DFT results

At the r2SCAN+U level, Sr2Fe2O5 (space group Fmmm) shows an average Bader charge of Sr of 1.60 e, an average Bader charge of Fe of 1.79 e and an average Bader charge of O of -1.36 e.

At the HISS level, the (010) surface of LaO2 (space group Amm2) (7.4 Å film) shows a computed E$_{g}$^dir of 3.568 eV.